First-principles data

| formula | space group | method | remark | total spin moment [μB/formula unit] |
|---|---|---|---|---|
| KIF2 | P4/mmm, no. 123 | r²SCAN | - | 0.00 |
| Zn9Au6Pd2Co | P-31m, no. 162 | r²SCAN | - | 1.82 |
| RhCo3Ni2Ga6 | I4/mmm | mBEEF | doubtful; another spin order may be lower | 3.51 |
| Zr31CrN32 | Pm-3m, no. 221 | GGA-PBEsol | the magnetic order is undecided | 1.98 |